First-principles data

r2SCAN meta-GGA predicts that Cs2NaS in P4/nmm has a cell volume of 371.9 Å³ and a number of formula units Z of 2.
PET-OMAD-S+D3(BJ) (machine-learned potential) predicts that Sr2Ca4SeTe5 in #12 has a volume of the conventional unit cell (24 atoms) of 723.6 Å³ and a volume per atom of 30.15 Å³.